DFT results

At the r²SCAN level, Ca2PdGa10 (space group I4/mmm) shows a convex hull distance ΔE_hull of 0.0 meV atom⁻¹, a cohesive energy Ec of 3.26 eV atom⁻¹, a density of states at the Fermi level of 0.27 per eV per atom, a bare linear specific-heat coefficient γb of 8.2 mJ/(mol K²) and a crystallographic density Dx of 5.89 g cm⁻³. At the r²SCAN level, Y8IrAg2 (space group C2/m, no. 12) shows a convex hull distance ΔE_hull of 35 meV atom⁻¹, a cohesive energy Ec of 4.47 eV atom⁻¹, a density of states at the Fermi level of 0.65 per eV per atom, a bare linear specific-heat coefficient γb of 16.7 mJ/(mol K²), a crystallographic density Dx of 6.22 g cm⁻³ and an E_form (SOC) of -0.303 eV atom⁻¹. According to r²SCAN, cubic Laves phase PuRu2 has a convex hull distance ΔE_hull of 15 meV atom⁻¹, a cohesive energy Ec of 5.48 eV atom⁻¹, a density of states at the Fermi level of 1.45 per eV per atom, a bare linear specific-heat coefficient γb of 10.26 mJ/(mol K²), a crystallographic density Dx of 13.88 g cm⁻³ and an E_form (SOC) of -0.240 eV atom⁻¹. Experimentally, PuRu2 (Fd-3m) has a density of 14.06 g/cm³ (Cu2Mg type, Pu-rich, X-ray density). At the r²SCAN level, Ti2InSb3 (space group P-4m2, no. 115) shows a convex hull distance ΔE_hull of 164 meV atom⁻¹, a cohesive energy Ec of 3.53 eV atom⁻¹, a density of states at the Fermi level of 0.26 per eV per atom, a bare linear specific-heat coefficient γb of 3.72 mJ/(mol K²), a crystallographic density Dx of 7.26 g cm⁻³ and an E_form (SOC) of -0.299 eV atom⁻¹. At the r²SCAN level, CeAl2Ge2 (space group P-3m1, no. 164) shows a convex hull distance ΔE_hull of 0.0 meV atom⁻¹, a cohesive energy Ec of 4.29 eV atom⁻¹, a density of states at the Fermi level of 0.44 per eV per atom, a bare linear specific-heat coefficient γb of 5.25 mJ/(mol K²) and a crystallographic density Dx of 5.12 g cm⁻³. According to r²SCAN, Y2Ag2Zn3 (space group C2/m, no. 12) has a convex hull distance ΔE_hull of 58 meV atom⁻¹, a cohesive energy Ec of 2.95 eV atom⁻¹, a density of states at the Fermi level of 0.49 per eV per atom, a bare linear specific-heat coefficient γb of 8.12 mJ/(mol K²) and a crystallographic density Dx of 7.08 g cm⁻³. According to r²SCAN, Sc5Co2Sb (space group I4/mcm, no. 140) has a convex hull distance ΔE_hull of 67 meV atom⁻¹, a cohesive energy Ec of 4.44 eV atom⁻¹, a density of states at the Fermi level of 0.70 per eV per atom, a bare linear specific-heat coefficient γb of 13.28 mJ/(mol K²), a crystallographic density Dx of 4.77 g cm⁻³ and an E_form (SOC) of -0.419 eV atom⁻¹. At the r²SCAN level, PdPtAuBi (space group F-43m, no. 216) shows a convex hull distance ΔE_hull of 109 meV atom⁻¹, a cohesive energy Ec of 3.96 eV atom⁻¹, a density of states at the Fermi level of 0.51 per eV per atom, a bare linear specific-heat coefficient γb of 4.80 mJ/(mol K²), a crystallographic density Dx of 15.97 g cm⁻³ and an E_form (SOC) of 0.001 eV atom⁻¹. At the r2SCAN+rVV10 level, Sc3I7Cl (space group Cm, no. 8) shows a convex hull distance ΔE_hull of 29 meV atom⁻¹, a cohesive energy Ec of 3.70 eV atom⁻¹, a density of states at the Fermi level of 0.38 per eV per atom, a bare linear specific-heat coefficient γb of 9.8 mJ/(mol K²), a crystallographic density Dx of 4.56 g cm⁻³ and an E_form (SOC) of -1.491 eV atom⁻¹. According to r2SCAN+U, NaCu4F8 (space group C2/m, no. 12) has a convex hull distance ΔE_hull of 108 meV atom⁻¹, a density of states at the Fermi level of 0.95 per eV per atom, a bare linear specific-heat coefficient γb of 29.1 mJ/(mol K²) and a crystallographic density Dx of 3.92 g cm⁻³. According to r²SCAN, K4CaPu3O8 (space group R-3m, no. 166) has a convex hull distance ΔE_hull of 0.0 meV atom⁻¹, a cohesive energy Ec of 5.11 eV atom⁻¹, a density of states at the Fermi level of 0.46 per eV per atom, a bare linear specific-heat coefficient γb of 17.3 mJ/(mol K²), a crystallographic density Dx of 6.50 g cm⁻³ and an E_form (SOC) of -2.739 eV atom⁻¹. According to r2SCAN+U+rVV10, NaFe3Cl12 (space group R3c, no. 161) has a convex hull distance ΔE_hull of 164 meV atom⁻¹, a density of states at the Fermi level of 0.48 per eV per atom, a bare linear specific-heat coefficient γb of 18.2 mJ/(mol K²) and a crystallographic density Dx of 2.22 g cm⁻³. According to r²SCAN, MgAu6Zn5 (space group Immm, no. 71) has a convex hull distance ΔE_hull of 8 meV atom⁻¹, a cohesive energy Ec of 2.76 eV atom⁻¹, a density of states at the Fermi level of 0.22 per eV per atom, a bare linear specific-heat coefficient γb of 6.2 mJ/(mol K²), a crystallographic density Dx of 13.35 g cm⁻³ and an E_form (SOC) of -0.297 eV atom⁻¹. At the r²SCAN level, FeNiP (space group P-62m, no. 189) shows a convex hull distance ΔE_hull of 52 meV atom⁻¹, a cohesive energy Ec of 4.62 eV atom⁻¹, a density of states at the Fermi level of 0.49 per eV per atom, a bare linear specific-heat coefficient γb of 3.48 mJ/(mol K²) and a crystallographic density Dx of 7.35 g cm⁻³. According to r²SCAN, Ca2Pt3Cu (space group R-3m) has a convex hull distance ΔE_hull of 0.0 meV atom⁻¹, a cohesive energy Ec of 5.07 eV atom⁻¹, a density of states at the Fermi level of 0.50 per eV per atom, a bare linear specific-heat coefficient γb of 7.02 mJ/(mol K²), a crystallographic density Dx of 11.19 g cm⁻³ and an E_form (SOC) of -0.865 eV atom⁻¹. At the r²SCAN level, Sc4Zn3In (space group R-3m, no. 166) shows a convex hull distance ΔE_hull of 9 meV atom⁻¹, a cohesive energy Ec of 3.30 eV atom⁻¹, a density of states at the Fermi level of 0.80 per eV per atom, a bare linear specific-heat coefficient γb of 15.12 mJ/(mol K²) and a crystallographic density Dx of 5.23 g cm⁻³. According to r²SCAN, TiPt (space group Pnma, no. 62) has a convex hull distance ΔE_hull of 0.0 meV atom⁻¹, a density of states at the Fermi level of 0.56 per eV per atom, a bare linear specific-heat coefficient γb of 2.64 mJ/(mol K²), a crystallographic density Dx of 12.5 g cm⁻³ and an E_form (SOC) of -0.999 eV atom⁻¹. At the r²SCAN level, PdCuAgAu (space group P4mm, no. 99) shows a convex hull distance ΔE_hull of 31 meV atom⁻¹, a cohesive energy Ec of 3.67 eV atom⁻¹, a density of states at the Fermi level of 0.27 per eV per atom, a bare linear specific-heat coefficient γb of 2.56 mJ/(mol K²), a crystallographic density Dx of 12.91 g cm⁻³ and an E_form (SOC) of -0.099 eV atom⁻¹. At the r²SCAN level, Mg6AgSn (space group P-6m2, no. 187) shows a convex hull distance ΔE_hull of 70 meV atom⁻¹, a cohesive energy Ec of 2.15 eV atom⁻¹, a density of states at the Fermi level of 0.30 per eV per atom, a bare linear specific-heat coefficient γb of 5.76 mJ/(mol K²), a crystallographic density Dx of 3.67 g cm⁻³ and an E_form (SOC) of -0.098 eV atom⁻¹. At the r²SCAN level, LaYAu2Si2 (space group P-3m1, no. 164) shows a convex hull distance ΔE_hull of 0.0 meV atom⁻¹, a cohesive energy Ec of 4.97 eV atom⁻¹, a density of states at the Fermi level of 0.36 per eV per atom, a bare linear specific-heat coefficient γb of 5.10 mJ/(mol K²), a crystallographic density Dx of 8.54 g cm⁻³ and an E_form (SOC) of -0.965 eV atom⁻¹. At the r²SCAN level, ScZrPd2Sn2 (space group R3m, no. 160) shows a convex hull distance ΔE_hull of 12 meV atom⁻¹, a cohesive energy Ec of 4.93 eV atom⁻¹, a density of states at the Fermi level of 0.47 per eV per atom, a bare linear specific-heat coefficient γb of 6.66 mJ/(mol K²), a crystallographic density Dx of 7.54 g cm⁻³ and an E_form (SOC) of -0.859 eV atom⁻¹. At the r²SCAN level, Pd5CuAg2 (space group I4/mmm, no. 139) shows a convex hull distance ΔE_hull of 79 meV atom⁻¹, a cohesive energy Ec of 3.76 eV atom⁻¹, a density of states at the Fermi level of 0.74 per eV per atom, a bare linear specific-heat coefficient γb of 14.08 mJ/(mol K²) and a crystallographic density Dx of 11.07 g cm⁻³. According to r²SCAN, Dy11In6Si4 (space group I4/mmm) has a convex hull distance ΔE_hull of 0.0 meV atom⁻¹, a density of states at the Fermi level of 0.45 per eV per atom, a bare linear specific-heat coefficient γb of 22.3 mJ/(mol K²) and a crystallographic density Dx of 8.13 g cm⁻³. According to r²SCAN, LaCuGe3 (space group Cmmm, no. 65) has a convex hull distance ΔE_hull of 58 meV atom⁻¹, a cohesive energy Ec of 4.38 eV atom⁻¹, a density of states at the Fermi level of 0.30 per eV per atom, a bare linear specific-heat coefficient γb of 3.55 mJ/(mol K²) and a crystallographic density Dx of 6.93 g cm⁻³. At the r²SCAN level, YTiMnSi2 (space group I-4m2) shows a convex hull distance ΔE_hull of 59 meV atom⁻¹, a cohesive energy Ec of 4.97 eV atom⁻¹, a density of states at the Fermi level of 0.53 per eV per atom, a bare linear specific-heat coefficient γb of 6.20 mJ/(mol K²) and a crystallographic density Dx of 4.73 g cm⁻³. At the r2SCAN+rVV10 level, Ba2CuAu (space group R3m) shows a convex hull distance ΔE_hull of 32 meV atom⁻¹, a cohesive energy Ec of 3.46 eV atom⁻¹, a density of states at the Fermi level of 0.51 per eV per atom, a bare linear specific-heat coefficient γb of 4.84 mJ/(mol K²), a crystallographic density Dx of 5.96 g cm⁻³ and an E_form (SOC) of -0.371 eV atom⁻¹. According to r2SCAN+rVV10, PtTe5 (space group Cmmm, no. 65) has a convex hull distance ΔE_hull of 80 meV atom⁻¹, a cohesive energy Ec of 3.24 eV atom⁻¹, a density of states at the Fermi level of 0.24 per eV per atom, a bare linear specific-heat coefficient γb of 3.42 mJ/(mol K²), a crystallographic density Dx of 7.70 g cm⁻³ and an E_form (SOC) of -0.113 eV atom⁻¹. According to r²SCAN, Ni3Cu2Al (space group P-3m1, no. 164) has a convex hull distance ΔE_hull of 48 meV atom⁻¹, a cohesive energy Ec of 4.46 eV atom⁻¹, a density of states at the Fermi level of 0.59 per eV per atom, a bare linear specific-heat coefficient γb of 8.34 mJ/(mol K²) and a crystallographic density Dx of 8.20 g cm⁻³. At the r2SCAN+rVV10 level, Ag2Au3S3 (space group C2) shows a convex hull distance ΔE_hull of 123 meV atom⁻¹, a cohesive energy Ec of 3.36 eV atom⁻¹, a density of states at the Fermi level of 0.49 per eV per atom, a bare linear specific-heat coefficient γb of 9.36 mJ/(mol K²), a crystallographic density Dx of 8.55 g cm⁻³ and an E_form (SOC) of 0.021 eV atom⁻¹. At the r²SCAN level, ScCuZn2 (space group Cmcm, no. 63) shows a convex hull distance ΔE_hull of 17 meV atom⁻¹, a cohesive energy Ec of 3.03 eV atom⁻¹, a density of states at the Fermi level of 0.50 per eV per atom, a bare linear specific-heat coefficient γb of 4.76 mJ/(mol K²) and a crystallographic density Dx of 6.39 g cm⁻³. According to r²SCAN, FeRh7 (space group Fm-3m, no. 225) has a convex hull distance ΔE_hull of 0.0 meV atom⁻¹, a cohesive energy Ec of 5.41 eV atom⁻¹, a density of states at the Fermi level of 0.90 per eV per atom, a bare linear specific-heat coefficient γb of 16.96 mJ/(mol K²) and a crystallographic density Dx of 11.84 g cm⁻³. According to r²SCAN, MgIn2 (space group Immm) has a convex hull distance ΔE_hull of 29 meV atom⁻¹, a cohesive energy Ec of 2.25 eV atom⁻¹, a density of states at the Fermi level of 0.37 per eV per atom, a bare linear specific-heat coefficient γb of 2.61 mJ/(mol K²) and a crystallographic density Dx of 5.86 g cm⁻³.